Calculated properties

Tl/GaAs(100) contact by r2SCAN with HSE06 band edges (remark: this method failed a lab check: a barrier's change between two contacts on one III–V crystal; this method failed a lab check: a barrier's change between two nitrides or other such compounds on Si or Ge) => electron barrier height 0.824 eV, hole barrier height 0.401 eV
monolayer phosphorene on In(001) by r2SCAN+rVV10 with HSE06 band edges (remark: this method failed a lab check: a barrier's change between two contacts, against spectra) => electron barrier height 0.313 eV, hole barrier height 1.205 eV
Ga in place of Ge at the interface of Al(001) on Ge(001), 1.55×10¹⁴ per cm² by r2SCAN (remark: an idealized interface; this method failed its lab check) => electron Schottky barrier height 0.25 eV, hole barrier height 0.10 eV
P63/mmc Tc(10-11) on P63mc AlN(11-20) by r2SCAN+rVV10 with HSE06 band edges (remark: this method failed a lab check: a barrier's change between two metals on one substrate) => electron barrier height 2.92 eV, hole barrier height 2.73 eV
YSi/ZnSe(001) contact by r2SCAN with HSE06 band edges (remark: this method failed a lab check: a barrier's change between two contacts on one III–V crystal; this method failed a lab check: a barrier's change between two nitrides or other such compounds on Si or Ge) => electron barrier height 0.80 eV, hole barrier height 1.49 eV
CoSi/Si(100) contact, with Ge segregated at the interface by r2SCAN with HSE06 band edges (remark: this method failed its lab check) => electron barrier height 0.65 eV, hole barrier height 0.47 eV
single-layer SnS2/Bi(0001) interface by r2SCAN+rVV10 with HSE06 band edges (remark: this method failed a lab check: a barrier's change between two contacts, against spectra) => electron barrier height 0.193 eV, hole barrier height 2.271 eV
La2Sb on GaSb(001) by r2SCAN with HSE06 band edges (remark: this method failed its lab check) => electron barrier height 0.17 eV, hole barrier height 0.37 eV